## Ca$_{2}$ZnGa (space group P4/mmm)
DFT (r2SCAN) results
wavelength at the reflectance minimum: 540 nm
reflectance R(λ$_{dip}$): 50 %

## Sr$_{2}$Ga$_{3}$Si (space group P$\bar{6}$m2)
DFT (r2SCAN) results
wavelength at the reflectance minimum: 660 nm
reflectance R(λ$_{dip}$): 33 %

## Lu4Ir7Ge6 (space group Im-3m)
DFT (r2SCAN) results
wavelength at the reflectance minimum: 400 nm
reflectance R(λ$_{dip}$): 48 %

## SrRuIrSi$_{2}$ (space group I$\bar{4}$m2)
DFT (r2SCAN) results
wavelength at the reflectance minimum: 460 nm
reflectance R(λ$_{dip}$): 35 %

## V$_{13}$Mo$_{3}$ (space group Amm2)
DFT (r2SCAN) results
wavelength at the reflectance minimum: 430 nm
reflectance R(λ$_{dip}$): 53 %

## BaPtAuBiSb (space group P2$_{1}$/m)
r2SCAN+rVV10 results
wavelength at the reflectance minimum: 540 nm
reflectance R(λ$_{dip}$): 42 %

## Ta$_{3}$RuRh$_{2}$ (space group P4/mmm)
DFT (r2SCAN) results
wavelength at the reflectance minimum: 720 nm
reflectance R(λ$_{dip}$): 51 %

## La$_{4}$Ga$_{2}$Si$_{5}$ (space group P2/m)
DFT (r2SCAN) results
wavelength at the reflectance minimum: 390 nm
reflectance R(λ$_{dip}$): 46 %